DFT results

- PdCa2Ge (#38): PET-MAD-S 1.6 (machine-learned potential) cell volume V 200.2 Å³, number of formula units Z 2
- BaMn3As3 (P63/m): MACE-MPA-0 (machine-learned potential) unit cell volume (14 atoms) 284.9 Å³
- BiAlZn2O6 (#146): MS-PBEl unit cell volume (hexagonal axes, 30 atoms) 336.0 Å³
- RuZrCl8 (#2): r²SCAN+rVV10 conventional cell volume 520.0 Å³, number of formula units Z 2